KYCuSe3 in P21/m; r2SCAN+rVV10; unscreened plasma energy of free electrons: 1.76 eV; least unscreened plasma energy over polarisations: 0.78 eV; lowest plasmon: 1.29 eV; width of clear window above plasmon: 0.00 eV; sunlight absorbed by an opaque piece: 79 %; daylight through a 10 nm film: 84 %
tetragonal TiFeCo6 in P4/mmm; DFT-r2SCAN; unscreened plasma energy of free electrons: 4.45 eV; least unscreened plasma energy over polarisations: 4.29 eV; lowest plasmon: 12.31 eV; plasmonic quality −ε1/ε2 at 633 nm: 0.11; sunlight absorbed by an opaque piece: 35 %; daylight through a 10 nm film: 15 %
orthorhombic SrCaCu10 in Pmmm; DFT-r2SCAN; unscreened plasma energy of free electrons: 5.76 eV; least unscreened plasma energy over polarisations: 4.71 eV; lowest plasmon: 7.42 eV; plasmonic quality −ε1/ε2 at 633 nm: 0.88; sunlight absorbed by an opaque piece: 28 %; daylight through a 10 nm film: 38 %
tetragonal Sr2Pt4GaGe3 in P-4m2; DFT-r2SCAN; unscreened plasma energy of free electrons: 4.58 eV; least unscreened plasma energy over polarisations: 3.15 eV; lowest plasmon: 13.83 eV; plasmonic quality −ε1/ε2 at 633 nm: 0.56; sunlight absorbed by an opaque piece: 36 %; daylight through a 10 nm film: 36 %
orthorhombic Sc2Co3Si4 in Cmce; DFT-r2SCAN; unscreened plasma energy of free electrons: 3.05 eV; least unscreened plasma energy over polarisations: 2.71 eV; lowest plasmon: 19.22 eV; sunlight absorbed by an opaque piece: 47 %; daylight through a 10 nm film: 29 %; width of hyperbolic range: 0.00 eV
Sc6AlP2Se3 in C2/m; DFT-r2SCAN; unscreened plasma energy of free electrons: 3.04 eV; least unscreened plasma energy over polarisations: 2.63 eV; lowest plasmon: 17.70 eV; sunlight absorbed by an opaque piece: 56 %; daylight through a 10 nm film: 47 %; width of hyperbolic range: 0.00 eV
SrCo3Si2 in P6/mmm; DFT-r2SCAN; unscreened plasma energy of free electrons: 4.12 eV; least unscreened plasma energy over polarisations: 2.30 eV; lowest plasmon: 16.22 eV; plasmonic quality −ε1/ε2 at 633 nm: 0.19; sunlight absorbed by an opaque piece: 44 %; daylight through a 10 nm film: 38 %
hexagonal Rh2Bi3 in P6_3/mmc; DFT-r2SCAN; unscreened plasma energy of free electrons: 4.58 eV; least unscreened plasma energy over polarisations: 4.19 eV; lowest plasmon: 15.71 eV; plasmonic quality −ε1/ε2 at 633 nm: 0.68; sunlight absorbed by an opaque piece: 35 %; daylight through a 10 nm film: 27 %
orthorhombic Y2ZrIr2In3 in Amm2; DFT-r2SCAN; unscreened plasma energy of free electrons: 3.65 eV; least unscreened plasma energy over polarisations: 2.79 eV; lowest plasmon: 14.01 eV; plasmonic quality −ε1/ε2 at 633 nm: 0.09; sunlight absorbed by an opaque piece: 38 %; daylight through a 10 nm film: 24 %
LaRuGe in I4/mmm; DFT-r2SCAN; unscreened plasma energy of free electrons: 2.15 eV; least unscreened plasma energy over polarisations: 1.75 eV; lowest plasmon: 13.77 eV; sunlight absorbed by an opaque piece: 50 %; daylight through a 10 nm film: 20 %; width of hyperbolic range: 0.00 eV
Sc2GaSn in P21/m; DFT-r2SCAN; unscreened plasma energy of free electrons: 3.51 eV; least unscreened plasma energy over polarisations: 2.41 eV; lowest plasmon: 14.10 eV; sunlight absorbed by an opaque piece: 51 %; daylight through a 10 nm film: 30 %; width of hyperbolic range: 0.00 eV
B2 CaCd; DFT-r2SCAN; unscreened plasma energy of free electrons: 6.47 eV; lowest plasmon: 8.65 eV; sunlight absorbed by an opaque piece: 30 %; daylight through a 10 nm film: 38 %; mean interband ε2 from 800 to 2500 nm: 3.3